First-principles data

With r2SCAN+rVV10, we obtain for PtRh₂Se₅ (C2/m) a volume of the conventional unit cell of 625.0 Å³ and a number of atoms in the cell of 32.
With r2SCAN+U, we obtain for CsCu₃Co₄Ge₂O₁₂ (C2/m) a cell volume V of 538.6 Å³, a number of atoms in the cell of 44 and a volume per atom of 12.24 Å³.
With DFT-PBEsol, we obtain for O3-NaRhO₂ a conventional cell volume (hexagonal axes, Z = 3) of 128.6 Å³ and a volume per atom of 10.71 Å³.
Calculations on SrCd₃O₄ (P2/c) with hybrid DFT (HSE06) yield a volume of the unit cell of 222.6 Å³ and a number of formula units Z of 2.
With TM, we obtain for In2GaAs2Sb (P3m1) a cell volume V (Z = 1) of 169.4 Å³ and a volume per atom of 28.23 Å³.
With PET-OMat-S (machine-learned potential), we obtain for TiVGe2 (Pmm2) a unit cell volume of 61.67 Å³ and a number of atoms in the cell of 4.
With PET-OMat-S (machine-learned potential), we obtain for InBSb₂ (P4̄m2) a volume of the unit cell (Z = 1) of 105.9 Å³.
With DFT (LDA), we obtain for La₃YAs₄ (Pm3̄m) a volume of the unit cell (8 atoms) of 215.0 Å³.